First-principles data

* YSbSe$_{3}$ (space group P2$_{1}$/m), small hole polaron: r²SCAN+rVV10 (remark: no self-trapped carrier was found) E$_{ST}$ 0.00 eV